Calculated properties

Crystal & Space group & Functional & Remark & Bulk modulus [GPa] \\
\hline
Ag$_{4}$Zn$_{3}$ & I4/mmm & MACE-MPA-0 (machine-learned potential) & doubtful: it relaxed to a cell whose proportions differ from the given one's by over 8% & 77 \\
Mg3BN3 & P4/mmm & PBEsol & - & 121 \\
MnPt$_{2}$Cu & P4/mmm & r2SCAN & - & 195 \\
CaPtAuAl2 & I4mm & r2SCAN & - & 96 \\